Crystal & Space group & System & Method & Remark & Result \\
\hline
disilicon dinitride oxide (Si₂ON₂) & No. 36 & copper substitutional on silicon & HSE06 hybrid DFT & - & (+1/0) defect level above the top of the valence band 0.46 eV; (+1/0) defect level below the bottom of the conduction band 6.12 eV; (0/-1) defect level above the top of the valence band 1.15 eV; (0/-1) defect level below the bottom of the conduction band 5.44 eV; (-1/-2) defect level above the top of the valence band 2.62 eV; (-1/-2) defect level below the bottom of the conduction band 3.97 eV \\
Mg-Ni-Cu compound Mg₅Ni₄Cu & No. 123 & - & r2SCAN meta-GGA & - & G 45.6 GPa; Young's modulus of elasticity 117 GPa; transverse contraction ratio 0.29; crystallographic density D_x 4.98 g cm⁻³; bulk modulus B 91.5 GPa; universal anisotropy index A^U 2.5 \\
C₆H₁₄Cl₂MnN₂O₄ & No. 4 & - & r²SCAN+rVV10 & - & electric field gradient (EFG) V_zz at manganese nuclei -1.40 ×10²¹ V/m²; EFG asymmetry parameter η at the Mn site 0.98; modulus of the manganese nuclear quadrupole coupling e²Qq/h 11.1 MHz; highest pure quadrupole resonance frequency of manganese 2.96 MHz \\
calcium magnesium chromium nitride Ca₂MgCrN₄ & No. 31 & - & r2SCAN meta-GGA & - & Cr 3d orbital occupancy per atom 4.2; occupied Cr 3d band center relative to the valence band maximum -3.45 eV; N 2p orbital occupancy per atom 4.4; occupied N 2p band center relative to the valence band maximum -2.18 eV \\
chalcopyrite BeSiAs₂ & - & temperature: 300 & Boltzmann equation in r²SCAN & - & average lattice thermal conductivity at 300 K (r2SCAN) 123.5 W/m-K; r2SCAN BTE phonon thermal conductivity κ_ph in the direction of poorest heat conduction at 300 K 123.01 W/m-K; lattice thermal conductivity anisotropy ratio κ_max/κ_min at 300 K (BTE, r2SCAN) 1.01; mean relative phonon linewidth at 300 K (BTE, r2SCAN) 0.21 %; ratio of coherence conductivity κ_c to total lattice thermal conductivity κ_L at 300 K (BTE with the r2SCAN functional) 0.33 % \\
Al₂GeO₅ & No. 58 & missing oxygen atom, at (0.07, 0.14, 0), Wyckoff 4g, synthesis conditions most conducive to this defect & r²SCAN with HSE06 band edges & further charges may be stable; The perfect crystal gains by a distortion that a defect or a carrier set off in another calculation, so it is probably unstable at 0 K, and these numbers are for the undistorted form & formation energy at the VBM for charge state +2 -4.10 eV; formation energy at the VBM for charge state +1 -1.62 eV; formation energy at the VBM for charge state 0 1.02 eV \\
lanthanum gold zinc antimonide LaAuZnSb₂ & No. 156 & - & SCAN+rVV10 & - & formation enthalpy -0.7 eV atom⁻¹ \\
beta-Pt₃Nb & - & tin substitutional on platinum (site 3 of 4), 1 of 24 replaced & GGA-PBEsol & - & density of states within about 0.4 eV of the Fermi energy 0.533 states/eV per atom \\
Tb-Zn compound Tb₃Zn₁₁ & No. 71 & - & r2SCAN meta-GGA & - & bare plasma frequency ω_pl 4.06 eV; rms band velocity at the Fermi level 5.22 ×10⁵ m/s; figure of merit ρ_0λ 16.8 ×10⁻¹⁶ Ω m²; plasma frequency along the direction where it is lowest 3.36 eV; largest principal plasma frequency 5.04 eV; resistivity × MFP along the best axis 11.7 ×10⁻¹⁶ Ω m² \\
amorphous Si40Se60 & - & - & r²SCAN+rVV10 & a learned potential made the glass; this method failed its lab check; its conductivities tend to be low & Allen-Feldman thermal conductivity at 300 K 0.178 W/m-K; thermal diffusivity κ/(ρc) at 300 K 0.148 mm²/s \\
Sn₄GeTe₄Se & No. 160 & - & r²SCAN+rVV10 & - & E_hull 28 meV atom⁻¹; atomization energy per atom 3.32 eV atom⁻¹; crystallographic density D_x 6.29 g cm⁻³; formation enthalpy with spin-orbit coupling -0.241 eV atom⁻¹ \\
Ca2AgAu2 & P4/mbm & - & r2SCAN meta-GGA & - & bare intraband plasma frequency ħω_p 4.44 eV; minimum Drude plasma frequency over polarization directions 4.25 eV; ħω of the lowest plasmon 2.56 eV; width Δ(ħω) of the transparency band above the plasmon 0.00 eV; LSPR quality factor −ε′/ε″ (λ = 633 nm) 1.1; solar absorptance of an opaque sample 33 % \\
V-W-Pd compound V₂WPd & No. 65 & - & r²SCAN+SOC & - & V orbital magnetic moment (spin quantization axis along a) -0.034 μ_B; Pd orbital magnetic moment (spin quantization axis along a) 0.010 μ_B; local orbital moment on V for spin quantisation along the c axis -0.029 μ_B; local orbital moment on Pd for spin quantisation along the c axis 0.004 μ_B \\
Y₆Sb₃TeSe₂ & No. 12 & - & r²SCAN+rVV10 & - & bare plasma frequency ω_pl 3.88 eV; rms band velocity at the Fermi level 6.66 ×10⁵ m/s; figure of merit ρ_0λ 22.7 ×10⁻¹⁶ Ω m²; plasma frequency along the direction where it is lowest 3.61 eV; largest principal plasma frequency 4.27 eV; resistivity × MFP along the best axis 19.5 ×10⁻¹⁶ Ω m² \\
Ba-La-Pd-Ga compound BaLaPd₂Ga₂ & No. 164 & - & r2SCAN meta-GGA & - & interband imaginary permittivity ε″ at 3 eV 8.1; interband imaginary permittivity ε″ at 5 eV 3.7 \\
strontium gallium rhodium oxide Sr₂GaRhO₅ & No. 36 & - & r2SCAN meta-GGA & - & E_hull 46 meV atom⁻¹; atomization energy per atom 5.11 eV atom⁻¹; crystallographic density D_x 6.17 g cm⁻³ \\
Sc₇NBr₁₂ & No. 148 & - & r²SCAN+rVV10 & - & K/G 1.35; speed of sound (longitudinal) 3.80 km s⁻¹; transverse sound velocity 2.32 km s⁻¹; average sound velocity 2.56 km s⁻¹; Debye temperature θ_D 263 K; lower limit of lattice thermal conductivity 0.56 W/m-K \\
Sn3Pb3S2Te4 & Pm & - & MACE-MPA-0 (machine-learned potential) & - & min. optical phonon freq. at Γ (imag. as negative) 25.16 1/cm \\
CoCrSe4 & C2/m & - & HSE06 hybrid DFT & - & calculated band gap E_g 0.0 eV \\
K₄GeP₄S₁₂ & No. 15 & - & r²SCAN+rVV10 shifted to the HSE06 gap & - & absorption threshold for vertical transitions at α = 1 μm⁻¹ 3.30 eV; calculated onset–gap separation (E_onset − E_gap) 0.14 eV; absorption threshold for vertical transitions at α = 10 μm⁻¹ 3.90 eV; α at 589 nm (direct transitions only) 0.00 per μm; η_max of an ideal 0.5 μm thick solar cell (direct transitions only) 2.2 % \\
strontium indium silicide Sr₅InSi₂ & No. 140 & - & r2SCAN meta-GGA & - & second-order elastic constant C11 58.2 GPa; second-order elastic constant C12 17.0 GPa; second-order elastic constant C13 19.7 GPa; second-order elastic constant C33 46.1 GPa; second-order elastic constant C44 18.6 GPa; second-order elastic constant C66 29.4 GPa \\
Mg-In compound MgIn₂ & No. 129 & - & r²SCAN+rVV10 & - & calculated band gap E_g 0.0 eV \\
Ba2Sb2O7 & Imma & - & r2SCAN meta-GGA & - & electron effective mass m* 0.35 m_0 \\
Ca4GeN4 & P21/c & - & r2SCAN meta-GGA & - & NN Ge–N separation 1.88 Å; NN Ca–N separation 2.33 Å \\